First-principles data

| Compound | Symmetry | Theory | Result |
|---|---|---|---|
| TaWMo2 | Fm-3m | PBE | unit cell volume 261.8 Å³; number of formula units Z 4 |
| orthorhombic Au2Ag7Sn3 | Amm2 | PBE | unit cell volume 488.4 Å³; number of atoms in the cell 24 |
| monoclinic BaSbSe2F | P21/c | r2SCAN+D3(BJ) | unit cell volume (20 atoms) 552.8 Å³ |
| stannite copper cadmium tin selenide | - | LDA | unit cell volume (Z = 2) 371.5 Å³ |
| orthorhombic Y3GaO6 | Cmc21 | r2SCAN | cell volume V 531.2 Å³; number of formula units Z 4 |
| monoclinic KNdRu4P4 | C2/m | PBEsol | conventional cell volume 342.4 Å³; number of formula units Z 2 |
| rock-salt sodium fluoride | - | PET-MAD-S 1.6+D3(BJ) (machine-learned potential) | unit-cell volume (8 atoms) 95.13 Å³ |
| YbPdAu4 | F-43m | PBEsol | volume of the conventional unit cell 447.2 Å³; number of atoms in the cell 24; volume per atom 18.63 Å³ |
| tetragonal Mo4Al | I4/m | PET-OMat-S (machine-learned potential) | unit cell volume (Z = 2) 155.8 Å³ |
| tetragonal Ca5Te4S | I-4m2 | HSEsol | conventional cell volume 746.6 Å³; number of formula units Z 2; volume per atom 37.33 Å³ |
| hexagonal KTaW6S14 | P-6 | r2SCAN+rVV10 | volume of the unit cell (Z = 1) 501.8 Å³ |
| Mg2CdSe2S | Cmc21 | r2SCAN | unit-cell volume (Z = 4) 619.9 Å³; volume per atom 25.83 Å³ |